{"formula": "LiBSiS4", "sg": "I-4", "xc": "DFT-PBEsol", "lowest q = 0 optical phonon frequency ν_opt (minus sign if imaginary) [1/cm]": 123.3, "mean electronic dielectric constant ε_∞": 5.428, "mean phonon thermal conductivity κ_ph at a temperature of 300 K [W m-1 K-1]": 9.011, "lattice thermal conductivity κ_⊥ (normal to c) at 300 K [W m-1 K-1]": 8.534, "lattice contribution to the c-axis thermal conductivity at 300 K [W m-1 K-1]": 9.965, "mean phonon thermal conductivity κ_ph at 300 K, excluding phonon-isotope scattering [W m-1 K-1]": 9.098}